{"formula": "ScHf₃P₄", "sg": "P2/c", "xc": "DFT-r2SCAN", "energy above the hull (EAH) [meV atom⁻¹]": 36, "cohesive energy [eV/atom]": 6.06, "N(E_F) [per eV per atom]": 0.35, "bare Sommerfeld coefficient [mJ/(mol K²)]": 6.48, "D_calc [g/cm3]": 8.12, "formation energy per atom including spin-orbit coupling [eV/atom]": -1.471}
{"formula": "PtAlSe₄", "sg": "P2/m", "xc": "r2SCAN+rVV10", "energy above the hull (EAH) [meV atom⁻¹]": 63, "cohesive energy [eV/atom]": 4.02, "N(E_F) [per eV per atom]": 0.17, "bare Sommerfeld coefficient [mJ/(mol K²)]": 2.40, "D_calc [g/cm3]": 6.85, "formation energy per atom including spin-orbit coupling [eV/atom]": -0.570}
{"formula": "La₃Al₃Si₂", "sg": "Cmcm", "xc": "DFT-r2SCAN", "energy above the hull (EAH) [meV atom⁻¹]": 60, "cohesive energy [eV/atom]": 4.62, "N(E_F) [per eV per atom]": 0.60, "bare Sommerfeld coefficient [mJ/(mol K²)]": 11.44, "D_calc [g/cm3]": 4.59}
{"formula": "Y₂Zn₃Ge", "sg": "Pmm2", "xc": "DFT-r2SCAN", "energy above the hull (EAH) [meV atom⁻¹]": 37, "cohesive energy [eV/atom]": 3.34, "N(E_F) [per eV per atom]": 0.51, "bare Sommerfeld coefficient [mJ/(mol K²)]": 7.26, "D_calc [g/cm3]": 6.09}
{"formula": "RhPt₆Cu₂", "sg": "P4₂/mnm", "xc": "DFT-r2SCAN", "energy above the hull (EAH) [meV atom⁻¹]": 44, "cohesive energy [eV/atom]": 5.34, "N(E_F) [per eV per atom]": 1.05, "bare Sommerfeld coefficient [mJ/(mol K²)]": 22.41, "D_calc [g/cm3]": 17.98, "formation energy per atom including spin-orbit coupling [eV/atom]": -0.077}
{"formula": "NbCo₄Cu", "sg": "F4̄3m", "xc": "DFT-r2SCAN", "energy above the hull (EAH) [meV atom⁻¹]": 62, "cohesive energy [eV/atom]": 4.85, "N(E_F) [per eV per atom]": 1.06, "bare Sommerfeld coefficient [mJ/(mol K²)]": 15.00, "D_calc [g/cm3]": 8.93}
{"formula": "LaPdGe₃", "sg": "I4mm", "xc": "DFT-r2SCAN", "energy above the hull (EAH) [meV atom⁻¹]": 2, "cohesive energy [eV/atom]": 4.64, "N(E_F) [per eV per atom]": 0.23, "bare Sommerfeld coefficient [mJ/(mol K²)]": 2.75, "D_calc [g/cm3]": 7.58}
{"formula": "CaYPt2Ga4", "sg": "Amm2", "xc": "DFT-r2SCAN", "energy above the hull (EAH) [meV atom⁻¹]": 8, "cohesive energy [eV/atom]": 4.54, "N(E_F) [per eV per atom]": 0.40, "bare Sommerfeld coefficient [mJ/(mol K²)]": 7.60, "D_calc [g/cm3]": 8.92, "formation energy per atom including spin-orbit coupling [eV/atom]": -0.918}
{"formula": "Rb3Cu2NiF9", "sg": "P-3m1", "xc": "r2SCAN+U", "energy above the hull (EAH) [meV atom⁻¹]": 30, "N(E_F) [per eV per atom]": 0.11, "bare Sommerfeld coefficient [mJ/(mol K²)]": 3.8, "D_calc [g/cm3]": 5.03}
{"formula": "AuGaTe₄", "sg": "C2/m", "xc": "r2SCAN+rVV10", "energy above the hull (EAH) [meV atom⁻¹]": 86, "cohesive energy [eV/atom]": 2.92, "N(E_F) [per eV per atom]": 0.35, "bare Sommerfeld coefficient [mJ/(mol K²)]": 4.92, "D_calc [g/cm3]": 8.05, "formation energy per atom including spin-orbit coupling [eV/atom]": -0.115}
{"formula": "Ca2PdZn2", "sg": "Immm", "xc": "DFT-r2SCAN", "energy above the hull (EAH) [meV atom⁻¹]": 23, "cohesive energy [eV/atom]": 2.72, "N(E_F) [per eV per atom]": 0.55, "bare Sommerfeld coefficient [mJ/(mol K²)]": 6.45, "D_calc [g/cm3]": 4.84}
{"formula": "La₂AgAu₄Al₃", "sg": "P4̄m2", "xc": "DFT-r2SCAN", "energy above the hull (EAH) [meV atom⁻¹]": 53, "cohesive energy [eV/atom]": 4.22, "N(E_F) [per eV per atom]": 0.53, "bare Sommerfeld coefficient [mJ/(mol K²)]": 12.6, "D_calc [g/cm3]": 9.77, "formation energy per atom including spin-orbit coupling [eV/atom]": -0.729}